Calculated properties

Crystal & Symmetry & Theory & Result \\
\hline
In3ICl2 & I4/mmm & r2SCAN with spin–orbit coupling & valence-band spin splitting 0.00 meV; valence-band linear Rashba/Dresselhaus spin-splitting coefficient 0.00 eV Å; energy separation of the spin-split conduction bands 0.00 meV; spin-splitting coefficient αCB 0.00 eV Å \\
AgSe & P-1 & r2SCAN with spin–orbit coupling & valence-band spin splitting 0.00 meV; valence-band linear Rashba/Dresselhaus spin-splitting coefficient 0.00 eV Å; energy separation of the spin-split conduction bands 0.00 meV; spin-splitting coefficient αCB 0.00 eV Å \\
RbNa6SbO6 & R-3m & r2SCAN with spin–orbit coupling & valence-band spin splitting 0.00 meV; valence-band linear Rashba/Dresselhaus spin-splitting coefficient 0.00 eV Å; energy separation of the spin-split conduction bands 0.00 meV; spin-splitting coefficient αCB 0.00 eV Å \\
LiBr·H2O & Pmma & r2SCAN with spin–orbit coupling & valence-band spin splitting 0.00 meV; valence-band linear Rashba/Dresselhaus spin-splitting coefficient 0.00 eV Å; energy separation of the spin-split conduction bands 0.00 meV; spin-splitting coefficient αCB 0.00 eV Å \\
calcium tantalum oxynitride (CaTaO2N) & Pmc21 & r2SCAN with spin–orbit coupling & valence-band spin splitting 4 meV; energy separation of the spin-split conduction bands 13 meV; spin-splitting coefficient αCB 0.20 eV Å \\
C8H24InPSi2 & P-1 & r2SCAN with spin–orbit coupling & valence-band spin splitting 0.00 meV; valence-band linear Rashba/Dresselhaus spin-splitting coefficient 0.00 eV Å; energy separation of the spin-split conduction bands 0.00 meV; spin-splitting coefficient αCB 0.00 eV Å \\
As2Se2Cl & P-1 & r2SCAN with spin–orbit coupling & valence-band spin splitting 0.00 meV; valence-band linear Rashba/Dresselhaus spin-splitting coefficient 0.00 eV Å; energy separation of the spin-split conduction bands 0.00 meV; spin-splitting coefficient αCB 0.00 eV Å \\
Na2LaAcTe4 & P2/m & r2SCAN with spin–orbit coupling & valence-band spin splitting 0.00 meV; valence-band linear Rashba/Dresselhaus spin-splitting coefficient 0.00 eV Å; energy separation of the spin-split conduction bands 0.00 meV; spin-splitting coefficient αCB 0.00 eV Å \\
2H-AuAlO2 & - & r2SCAN with spin–orbit coupling & valence-band spin splitting 0.00 meV; valence-band linear Rashba/Dresselhaus spin-splitting coefficient 0.00 eV Å; energy separation of the spin-split conduction bands 0.00 meV; spin-splitting coefficient αCB 0.00 eV Å \\
Cs2KNaS2 & Ibam & r2SCAN with spin–orbit coupling & valence-band spin splitting 0.00 meV; valence-band linear Rashba/Dresselhaus spin-splitting coefficient 0.00 eV Å; energy separation of the spin-split conduction bands 0.00 meV; spin-splitting coefficient αCB 0.00 eV Å \\
RbNaInBr3 & P21/m & r2SCAN with spin–orbit coupling & valence-band spin splitting 0.00 meV; valence-band linear Rashba/Dresselhaus spin-splitting coefficient 0.00 eV Å; energy separation of the spin-split conduction bands 0.00 meV; spin-splitting coefficient αCB 0.00 eV Å \\
zinc tetrafluoroborate (Zn(BF4)2) & C2/m & r2SCAN with spin–orbit coupling & valence-band spin splitting 0.00 meV; valence-band linear Rashba/Dresselhaus spin-splitting coefficient 0.00 eV Å; energy separation of the spin-split conduction bands 0.00 meV; spin-splitting coefficient αCB 0.00 eV Å \\
(C6H10O4N2)Cl2 & P-1 & r2SCAN with spin–orbit coupling & valence-band spin splitting 0.00 meV; valence-band linear Rashba/Dresselhaus spin-splitting coefficient 0.00 eV Å; energy separation of the spin-split conduction bands 0.00 meV; spin-splitting coefficient αCB 0.00 eV Å \\
CsInCl2 & C2/m & r2SCAN with spin–orbit coupling & valence-band spin splitting 0.00 meV; valence-band linear Rashba/Dresselhaus spin-splitting coefficient 0.00 eV Å; energy separation of the spin-split conduction bands 0.00 meV; spin-splitting coefficient αCB 0.00 eV Å \\
FrBe2F5 & C2 & r2SCAN with spin–orbit coupling & valence-band spin splitting 28 meV; valence-band linear Rashba/Dresselhaus spin-splitting coefficient 0.13 eV Å; energy separation of the spin-split conduction bands 0.00 meV \\
RbInCl2F2 & P4/mmm & r2SCAN with spin–orbit coupling & valence-band spin splitting 0.00 meV; valence-band linear Rashba/Dresselhaus spin-splitting coefficient 0.00 eV Å; energy separation of the spin-split conduction bands 0.00 meV; spin-splitting coefficient αCB 0.00 eV Å \\
RbBaBiO4 & I4mm & r2SCAN with spin–orbit coupling & valence-band spin splitting 3 meV; energy separation of the spin-split conduction bands 0.00 meV \\
Cs3P6N11 & P4132 & r2SCAN with spin–orbit coupling & valence-band spin splitting 0.00 meV; energy separation of the spin-split conduction bands 0.00 meV; spin-splitting coefficient αCB 0.05 eV Å \\
Sr6N3ClF2 & P-3m1 & r2SCAN with spin–orbit coupling & valence-band spin splitting 0.00 meV; valence-band linear Rashba/Dresselhaus spin-splitting coefficient 0.00 eV Å; energy separation of the spin-split conduction bands 0.00 meV; spin-splitting coefficient αCB 0.00 eV Å \\
LaCuMgS3 & P21/m & r2SCAN with spin–orbit coupling & valence-band spin splitting 0.00 meV; valence-band linear Rashba/Dresselhaus spin-splitting coefficient 0.00 eV Å; energy separation of the spin-split conduction bands 0.00 meV; spin-splitting coefficient αCB 0.00 eV Å \\
CuSe3Br & Pmna & r2SCAN with spin–orbit coupling & valence-band spin splitting 0.00 meV; valence-band linear Rashba/Dresselhaus spin-splitting coefficient 0.00 eV Å; energy separation of the spin-split conduction bands 0.00 meV; spin-splitting coefficient αCB 0.00 eV Å \\
C2H6BF4N5 & P-1 & r2SCAN with spin–orbit coupling & valence-band spin splitting 0.00 meV; valence-band linear Rashba/Dresselhaus spin-splitting coefficient 0.00 eV Å; energy separation of the spin-split conduction bands 0.00 meV; spin-splitting coefficient αCB 0.00 eV Å \\
C8H7FO3 & C2 & r2SCAN with spin–orbit coupling & valence-band spin splitting 0.00 meV; energy separation of the spin-split conduction bands 0.00 meV \\
Pb3CdCl8 & C222 & r2SCAN with spin–orbit coupling & valence-band spin splitting 0.00 meV; energy separation of the spin-split conduction bands 6 meV; spin-splitting coefficient αCB 0.32 eV Å \\